Calculated properties

We ran r2SCAN on the sodium thallium cerium fluoride NaTlCeF6 (space group P-31c) and found that its Tl 6s orbital occupancy per atom is 1.9, its Tl 6s-band center vs. VBM (occupied states) is -1.28 eV, its Tl 6p orbital occupancy per atom is 0.3, its Tl 6p-band center vs. VBM (occupied states) is -2.72 eV, its Ce 5d orbital occupancy per atom is 1.2 and its Ce 5d-band center vs. VBM (occupied states) is -3.16 eV. We ran r2SCAN on the magnesium rhodium germanide Mg5Rh6Ge (space group Immm) and found that its hyperbolic window width is 0.00 eV and its ⟨ε2^inter⟩ (800–2500 nm) is 24.